Compound, Space group, Method, Volume of the conventional unit cell (6 atoms) [Å³]
NaTa2N3, P-3m1, r2SCAN, 68.88